Q: What does GGA-PBEsol give for WC-type niobium nitride (biaxially strained by -1% in the (11-20) plane)?
A: The wavenumber of the lowest-lying optical phonon at the Brillouin zone centre (negative if imaginary) is 536.1 1/cm.

Q: What does GGA-PBEsol give for cristobalite-like boron phosphate (under 1.5 GPa)?
A: The wavenumber of the lowest-lying optical phonon at the Brillouin zone centre (negative if imaginary) is 232.7 1/cm, the directionally averaged lattice thermal conductivity κL at 300 K is 52.09 W/mK, the lattice contribution to the thermal conductivity normal to the c axis at 300 K is 54.36 W/mK and the directionally averaged lattice thermal conductivity at 300 K without isotope scattering is 52.34 W/mK.

Task: estimate the GGA-PBEsol result for silver bifluoride (AgHF2) [R-3m].
Answer: wavenumber of the lowest-lying optical phonon at the Brillouin zone centre (negative if imaginary) 108.1 1/cm, ε∞ (isotropic average) 2.477 and long-wavelength index of refraction (isotropic average) 1.574

Task: estimate the GGA-PBEsol result for cubic diamond (carbon) (+0.8% [001] uniaxial strain).
Answer: wavenumber of the lowest-lying optical phonon at the Brillouin zone centre (negative if imaginary) 1295 1/cm, directionally averaged lattice thermal conductivity κL at 300 K 2283 W/mK, lattice contribution to the thermal conductivity normal to the c axis at 300 K 2286 W/mK, lattice thermal conductivity parallel to c (300 K) 2278 W/mK and directionally averaged lattice thermal conductivity at 300 K without isotope scattering 3160 W/mK
As measured, unstrained C (diamond, Fd-3m) has a thermal conductivity of 2000 W/(m K) (type I) and a thermal conductivity of 2000 W/(m K) (293 K).

Task: estimate the GGA-PBE result for Li4Cl3Br [Cmmm] (-1% [100] uniaxial strain).
Answer: wavenumber of the lowest-lying optical phonon at the Brillouin zone centre (negative if imaginary) 86.72 1/cm

Q: What does WC give for Cs2IBr [Fm-3m]?
A: The wavenumber of the lowest-lying optical phonon at the Brillouin zone centre (negative if imaginary) is 56.97 1/cm.

Q: What does GGA-PBE give for osbornite (titanium nitride) (under uniaxial strain of -3.6% in the [110] direction, other dimensions fixed)?
A: The wavenumber of the lowest-lying optical phonon at the Brillouin zone centre (negative if imaginary) is 508.6 1/cm.

Q: What does DFT-LDA give for CdI2-type vanadium ditelluride?
A: The wavenumber of the lowest-lying optical phonon at the Brillouin zone centre (negative if imaginary) is 111.3 1/cm.

Task: estimate the PET-OMat-S (machine-learned potential) result for Ta2NbCN2 [P3m1].
Answer: wavenumber of the lowest-lying optical phonon at the Brillouin zone centre (negative if imaginary) 109.4 1/cm

Task: estimate the PET-OMAD-S (machine-learned potential) result for Rh3Cu [P-6m2].
Answer: wavenumber of the lowest-lying optical phonon at the Brillouin zone centre (negative if imaginary) 98.98 1/cm

Q: What does GGA-PBEsol give for W2MoC3 [P-6m2]?
A: The wavenumber of the lowest-lying optical phonon at the Brillouin zone centre (negative if imaginary) is 152.5 1/cm, the phonon-limited in-plane resistivity ρab at 300 K is 9.328 μΩ cm, the 300 K lattice-scattering resistivity along c is 11.57 μΩ cm, the λ is 0.161 and the electron mean free path at 300 K is 23.81 nm.

Q: What does r²SCAN give for a 2D slab of tungsten ditelluride (WTe2)?
A: The wavenumber of the lowest-lying optical phonon at the Brillouin zone centre (negative if imaginary) is 121.9 1/cm.

Q: What does GGA-PBEsol give for lanthanum oxytelluride (La2O2Te) [I4/mmm] (biaxially strained by +4.5% in the (001) plane)?
A: The wavenumber of the lowest-lying optical phonon at the Brillouin zone centre (negative if imaginary) is 58.02 1/cm, the directionally averaged lattice thermal conductivity κL at 300 K is 3.929 W/mK, the lattice contribution to the thermal conductivity normal to the c axis at 300 K is 4.829 W/mK, the lattice thermal conductivity parallel to c (300 K) is 2.130 W/mK and the directionally averaged lattice thermal conductivity at 300 K without isotope scattering is 3.973 W/mK.

Task: estimate the Stillinger-Weber (force field) result for CdZnS2 [P-4m2] (biaxially strained by -2.4% in the (001) plane).
Answer: wavenumber of the lowest-lying optical phonon at the Brillouin zone centre (negative if imaginary) 134.9 1/cm

Q: What does MACE-MPA-0 (machine-learned potential) give for Mn6AgZnN2 [P4/mmm]?
A: The wavenumber of the lowest-lying optical phonon at the Brillouin zone centre (negative if imaginary) is 107.8 1/cm.

Task: estimate the GGA-PBEsol result for KNbH3 [Pm-3m] (biaxially strained by +1% in the (111) plane).
Answer: wavenumber of the lowest-lying optical phonon at the Brillouin zone centre (negative if imaginary) 176.1 1/cm